Simulation summary

* La3SnO6 (R-3): DFT-r2SCAN net magnetic moment μ 0.00 μB per atom
* UBa$_2$CsS$_5$ (Immm): r²SCAN+rVV10 net magnetic moment μ 0.00 μB per atom
* Al$_3$Fe$_2$ (P$\bar{3}$m1): PBEsol+SOC net magnetic moment μ 0.00 μB per atom
* PbGe$_{51}$ (R3): r²SCANh net magnetic moment μ 0.00 μB per atom
* NiOF$_3$ (P$\bar{1}$): r²SCAN+U+rVV10 net magnetic moment μ 0.00 μB per atom
* GaNpSn2Br8 (P2/m): r²SCAN+rVV10 net magnetic moment μ 0.00 μB per atom
* SnTaTi$_6$ (Amm2): DFT-r2SCAN net magnetic moment μ 0.00 μB per atom
* FeTaTe$_2$ (P3m1), two-dimensional (2D) nanosheet, 1-layer: optB86b-vdW net magnetic moment μ 0.21 μB per atom
* PdIr$_2$Ge (P4/mbm): DFT-r2SCAN net magnetic moment μ 0.00 μB per atom
* Cd2PuO5 (Cmcm): r²SCAN+U net magnetic moment μ 0.00 μB per atom
* TiNi2Rh (P4/mmm): DFT-r2SCAN net magnetic moment μ 0.18 μB per atom
* Ba4Mg(CN2)4F2 (P21/c): DFT-r2SCAN net magnetic moment μ 0.00 μB per atom
* BiTeSe (C2/m): DFT-r2SCAN net magnetic moment μ 0.00 μB per atom
* IrTe6Cl3 (R-3c): HSE06+D3 net magnetic moment μ 0.00 μB per atom
* VTi$_2$B$_2$ (Immm): DFT-r2SCAN net magnetic moment μ 0.00 μB per atom
* Tl$_2$SeBr$_6$ (I4/m): HSEsol net magnetic moment μ 0.00 μB per atom
* Mo2Br7Cl (Cm): DFT-HSE06 net magnetic moment μ 0.20 μB per atom
* chalcopyrite-type LiPN$_2$: DFT-r2SCAN net magnetic moment μ 0.00 μB per atom
* AlCdSbSe (Pca2$_1$): r²SCAN+rVV10 net magnetic moment μ 0.00 μB per atom
* Ge$_7$OsSi$_8$S$_{32}$ (P$\bar{4}$): r²SCANh net magnetic moment μ 0.00 μB per atom
* PdFe$_4$Mn$_5$ (P4/mmm): DFT-PBEsol net magnetic moment μ 1.68 μB per atom
* NbSb$_3$O$_7$ (P$\bar{1}$): r²SCANh net magnetic moment μ 0.00 μB per atom
* FeMnCl$_6$ (C2/m): r²SCAN+U+rVV10 net magnetic moment μ 0.12 μB per atom
* ReP2H8Br6 (Fm-3m): r²SCAN+rVV10 net magnetic moment μ 0.00 μB per atom
* K6Na2MnW6O24·12H2O (R-3m): r²SCAN+U net magnetic moment μ 0.04 μB per atom
* GaCr3O6 (Pna21): DFT-HSE06 net magnetic moment μ 0.00 μB per atom
* Zr$_3$N$_4$ (R$\bar{3}$m): DFT-r2SCAN net magnetic moment μ 0.00 μB per atom
* BeCo2O4 (P63mc): r²SCAN+U+rVV10 net magnetic moment μ 0.00 μB per atom
* P (C2/m): HSE06+D3 net magnetic moment μ 0.00 μB per atom
* V$_2$MnFr$_2$O$_6$Br$_2$ (Cmm2): r²SCAN+U net magnetic moment μ 0.00 μB per atom
* FeSb$_2$F$_8$ (P$\bar{1}$): r²SCAN+U+rVV10 net magnetic moment μ 0.00 μB per atom
* AlMnGe (Pnma): DFT-r2SCAN net magnetic moment μ 0.00 μB per atom; vs measured: AlMnGe (Cu2Sb type, P4/nmm): saturation moment per atom 0.567 μB (spontaneous moment)